Calculated properties

At the r2SCAN level, the oxygen interstitial in Zr2Ga (P63/mmc) shows a binding energy (BE) of one additional O atom of 4.03 eV, a change in cell volume induced by one extra oxygen atom of 8.5 Å^3 and a change in total magnetization of the cell upon insertion of one O atom of 0.00 Bohr magnetons.